{"compound": "LiBH4·H2O", "space_group": "P21/c", "method": "r²SCAN+rVV10", "mean phonon frequency (Li) [cm-1]": 353, "mean phonon frequency (H) [cm-1]": 1417, "mean phonon frequency (B) [cm-1]": 562, "mean phonon frequency (O) [cm-1]": 388}
{"compound": "MnF3", "space_group": "C2/c", "method": "r²SCAN+U", "mean phonon frequency (Mn) [cm-1]": 301, "mean phonon frequency (F) [cm-1]": 291}
{"compound": "CsCl-type HfRu", "method": "r2SCAN meta-GGA", "mean phonon frequency (Hf) [cm-1]": 135, "mean phonon frequency (Ru) [cm-1]": 182}
{"compound": "tetragonal Mg2Cd3TeS4", "space_group": "I-4m2", "method": "r²SCAN+rVV10", "mean phonon frequency (Mg) [cm-1]": 253, "mean phonon frequency (Cd) [cm-1]": 99, "mean phonon frequency (Te) [cm-1]": 114, "mean phonon frequency (S) [cm-1]": 240}
{"compound": "tetragonal BiMnIrO6", "space_group": "P42nm", "method": "r²SCAN+U", "mean phonon frequency (Bi) [cm-1]": 132, "mean phonon frequency (Mn) [cm-1]": 241, "mean phonon frequency (Ir) [cm-1]": 190, "mean phonon frequency (O) [cm-1]": 402}
{"compound": "trigonal LaAlSi2", "space_group": "P-3m1", "method": "r2SCAN meta-GGA", "mean phonon frequency (La) [cm-1]": 109, "mean phonon frequency (Al) [cm-1]": 253, "mean phonon frequency (Si) [cm-1]": 264}
{"compound": "monoclinic Ba2BiSbO6", "method": "r2SCAN meta-GGA", "mean phonon frequency (Ba) [cm-1]": 95, "mean phonon frequency (Bi) [cm-1]": 111, "mean phonon frequency (Sb) [cm-1]": 238, "mean phonon frequency (O) [cm-1]": 340}
{"compound": "cubic MgMo2O4", "space_group": "Fd-3m", "method": "r²SCAN+U", "mean phonon frequency (Mg) [cm-1]": 335, "mean phonon frequency (Mo) [cm-1]": 219, "mean phonon frequency (O) [cm-1]": 455}